Simulation summary

When Ti$_{3}$Ta$_{3}$Ir$_{2}$ in R32 is calculated with DFT (r2SCAN), the resistivity × MFP, worst axis is 15.9 ×10⁻¹⁶ Ω m².
We ran r2SCAN+U+rVV10 on α-CoI2 in P-3m1 and found that its compression modulus is 22 GPa.
We ran r2SCAN+rVV10 on YInSe$_{2}$ in R$\bar{3}$m and found that its averaged Y self-IFC is 118 N/m, its averaged In self-IFC is 21 N/m and its averaged Se self-IFC is 78 N/m.
We ran DFT (r2SCAN) on K3NaCr2O8 in P-3m1 and found that its static dielectric constant ε$_{0}$ is 8.6.